Simulation summary

Sn2FeTaO6 [Fm-3m]
functional: DFT-PBEsol
remark: not the ground state
magnetic moment: 4.91 μB per formula unit

Ni2CuAuSn4 [#164]
functional: DFT-PBEsol
net magnetic moment per f.u.: 0.00 Bohr magnetons

Sr3PtTi2O9 [#165]
functional: DFT-r2SCAN
total magnetic moment: 0.00 μB/formula unit

Zr3C2 [#70]
functional: DFT-r2SCAN
magnetic moment: 0.00 μB/formula unit